Compound & Space group & Functional & Result \\
\hline
CaIr$_2$In$_2$ & I4/mmm & r2SCAN & conventional cell volume 217.4 Å³; number of formula units Z 2; volume per atom 21.74 Å³ \\
AgScPBr & R3m & PBE & conventional cell volume (hexagonal axes) 291.5 Å³; number of formula units Z 3 \\